First-principles data

Task: estimate the DFT (PBEsol) result for Al3GaN4 [I-42m] (under biaxial strain of -1.5% in the (100) plane).
Answer: hole effective mass m_h* harmonically averaged over directions 0.626 m₀, Voigt–Reuss–Hill shear modulus 115.2 GPa, polycrystalline Young's modulus (Hill) 291.9 GPa, strain energy per atom 4.283 meV per atom and mean biaxial stress (tension positive) -4.298 GPa

Task: estimate the DFT (PBE) result for Al2AsSb [Pmn2_1].
Answer: hole effective mass m_h* harmonically averaged over directions 0.344 m₀, Voigt–Reuss–Hill shear modulus 33.56 GPa, polycrystalline Young's modulus (Hill) 84.16 GPa, ν (Hill average) 0.254, empirically estimated Vickers hardness 5.067 GPa and polycrystalline longitudinal elastic wave velocity v_l 5.111 km s⁻¹

Task: estimate the DFT (PBEsol) result for zincblende ZnTe (P = 0.5 GPa).
Answer: hole effective mass m_h* harmonically averaged over directions 0.186 m₀, Voigt–Reuss–Hill shear modulus 24.21 GPa, polycrystalline Young's modulus (Hill) 63.24 GPa, elastic stiffness coefficient c11 75.13 GPa and elastic stiffness coefficient c12 43.91 GPa
Measurements on ZnTe (F-43m) at ambient pressure find a hole mass of 0.65 m_e (298 K), a shear modulus of 23.5 GPa and a Young's modulus of 61.3 GPa (bulk sample, nanoindentation). Measurements on ZnTe (cubic, F-43m) at ambient pressure find a C11 of 71.3 GPa and a C12 of 40.7 GPa.

Task: estimate the DFT-LDA result for Mg2SrN2 [P-3m1] (under biaxial strain of -0.8% in the (0001) plane).
Answer: hole effective mass m_h* harmonically averaged over directions 0.509 m₀, strain energy per atom 1.387 meV per atom and mean biaxial stress (tension positive) -1.951 GPa

Q: What does DFT (PBEsol) give for KCdP [P4/nmm] (remark: doubtful)?
A: The hole effective mass m_h* harmonically averaged over directions is 0.510 m₀.

Q: What does r2SCAN meta-GGA give for AlInO3 [R3m] (under biaxial strain of +2.4% in the (0001) plane) (remark: doubtful)?
A: The hole effective mass m_h* harmonically averaged over directions is 1.649 m₀.

Q: What does r2SCAN meta-GGA give for gamma-CuBr [F-43m] (under biaxial strain of -1% in the (111) plane)?
A: The hole effective mass m_h* harmonically averaged over directions is 0.635 m₀, the strain energy per atom is 1.107 meV per atom and the mean biaxial stress (tension positive) is -0.692 GPa.
In the lab, unstrained CuBr (F-43m) shows a hole mass of 1.4 m_e (weighted average).

Q: What does r2SCAN meta-GGA give for a sheet of MoSe2?
A: The hole effective mass m_h* harmonically averaged over directions is 0.624 m₀.

Task: estimate the DFT (PBEsol) result for YKTe2 [R-3m] (in the KLaTe2 lattice).
Answer: hole effective mass m_h* harmonically averaged over directions 0.349 m₀

Task: estimate the DFT (PBE) result for sphalerite-type CdSe (+1% biaxial strain in (001), no Poisson relaxation).
Answer: hole effective mass m_h* harmonically averaged over directions 0.154 m₀, strain energy per atom 1.867 meV per atom and mean biaxial stress (tension positive) 0.992 GPa
Experiment gives unstrained CdSe (wurtzite, P63mc) a hole mass of 0.63 m_e (density-of-states, valence band v1).

Task: estimate the r2SCAN meta-GGA result for a sheet of Ga2SeS.
Answer: hole effective mass m_h* harmonically averaged over directions 3.113 m₀

Q: What does DFT (PBE) give for Ge2HfN4 [Pm] (remark: doubtful)?
A: The hole effective mass m_h* harmonically averaged over directions is 1.859 m₀.

Q: What does WC give for LiYSe2 [R-3m]?
A: The hole effective mass m_h* harmonically averaged over directions is 0.600 m₀.

Task: estimate the GLLB-SC result for KO [P6_3/mmc] (remark: doubtful).
Answer: hole effective mass m_h* harmonically averaged over directions 3.965 m₀

Q: What does DFT (PBEsol) give for ScAlN2 [R-3m] (-0.8% biaxial strain in the (0001) plane)?
A: The hole effective mass m_h* harmonically averaged over directions is 0.475 m₀, the strain energy per atom is 2.359 meV per atom and the mean biaxial stress (tension positive) is -4.679 GPa.

Task: estimate the DFT-LDA result for alpha-BeSO4 (+2.4% biaxial strain in (001), no Poisson relaxation) (remark: doubtful).
Answer: hole effective mass m_h* harmonically averaged over directions 4.847 m₀